[r2SCAN+rVV10] Fd-3m MgAl2O4(100) on I4/mmm Ba3In2O6(001): shortest distance across the interface = 1.76 Å
[r2SCAN+rVV10] I4/mmm NbGa3(001) on I41/amd TiO2(112): shortest distance across the interface = 2.07 Å, interfacial dipole shift = -0.987 eV
[r2SCAN+rVV10] TiN(100)/tetragonal BaTiO3(100): shortest distance across the interface = 1.98 Å, interfacial dipole shift = -1.41 eV
[r2SCAN+rVV10] Ag(100)/BiOCl(001): shortest distance across the interface = 2.72 Å, interfacial dipole shift = -0.261 eV
[r2SCAN+rVV10] SiO2(001) (P41212)/GdNbO4(110): shortest distance across the interface = 1.64 Å
[r2SCAN+rVV10] LaSe(100)/cubic ZrO2(111): shortest distance across the interface = 2.36 Å, interfacial dipole shift = -0.83 eV
[r2SCAN+rVV10] Pm-3m CuAu3(110) on F-43m YNiBi(110): shortest distance across the interface = 2.50 Å, interfacial dipole shift = 1.46 eV
[r2SCAN+rVV10] MoP(10-10)/hexagonal GaN(10-10): shortest distance across the interface = 1.80 Å, interfacial dipole shift = 1.78 eV
[r2SCAN+rVV10] I4/mcm Mo2B(001) on I-42m Cu2HgGeS4(001): shortest distance across the interface = 2.37 Å, interfacial dipole shift = 0.0262 eV
[r2SCAN+rVV10] P4/mbm Ta3B2(100) on Fddd Sc2S3(001): shortest distance across the interface = 2.33 Å, interfacial dipole shift = -0.59 eV
[r2SCAN+rVV10] Fm-3m Al(111) on P6322 BaAl2O4(0001): shortest distance across the interface = 1.79 Å, interfacial dipole shift = 3.16 eV
[r2SCAN+rVV10] TbMg(110)/cubic CdSe(110): shortest distance across the interface = 2.69 Å, interfacial dipole shift = -0.656 eV
[r2SCAN+rVV10] R32 Ni3S2(01-12) on Fd-3m ZnAl2O4(110), fit 2: shortest distance across the interface = 1.88 Å, interfacial dipole shift = 0.590 eV
[r2SCAN+rVV10] MoGe2(001)/AlSb(110): shortest distance across the interface = 2.59 Å, interfacial dipole shift = -0.05 eV
[r2SCAN+rVV10] Ga3PO7(11-20)/Si(111): shortest distance across the interface = 1.62 Å
[r2SCAN+rVV10] V6C5(0001)/MnTiO3(0001): shortest distance across the interface = 1.96 Å, interfacial dipole shift = 1.21 eV
[r2SCAN+rVV10] MgB2(0001)/InSe(0001) (P-6m2): shortest distance across the interface = 2.44 Å, interfacial dipole shift = -1.01 eV
[r2SCAN+rVV10] SiC(100) (F-43m)/hexagonal CdS(10-10): shortest distance across the interface = 1.88 Å
[r2SCAN+rVV10] CrO2(110)/cubic CdSe(110): shortest distance across the interface = 2.21 Å, interfacial dipole shift = 0.00232 eV
[r2SCAN+rVV10] Pt(100)/Cu2S(101): shortest distance across the interface = 2.28 Å, interfacial dipole shift = 0.89 eV
[r2SCAN+rVV10] FePd(001)/ZnTe(100): shortest distance across the interface = 2.52 Å, interfacial dipole shift = -1.29 eV
[r2SCAN+rVV10] Cu(111)/MgTa2O6(100): shortest distance across the interface = 1.98 Å, interfacial dipole shift = -0.261 eV
[r2SCAN+rVV10] NiAl(110)/PrBr3(10-10): shortest distance across the interface = 2.88 Å, interfacial dipole shift = 0.54 eV
[r2SCAN+rVV10] CoGa(110)/ferroelectric orthorhombic HfO2(110): shortest distance across the interface = 1.93 Å, interfacial dipole shift = 1.33 eV